DFT results

compound  space group  method  remark  result
ordered Sc0.25Al0.75N  Amm2  r²SCAN, from the elastic constants  -  longitudinal sound speed of a polycrystal 9.61 km/s; shear sound speed of a polycrystal 5.16 km/s; Debye temperature from the elastic constants 750 K
I-42m V3S(110) on I4/mmm Ba2ZrO4(001)  -  r²SCAN+rVV10  this method failed a lab check: work of separation  work of separation 1.37 J/m²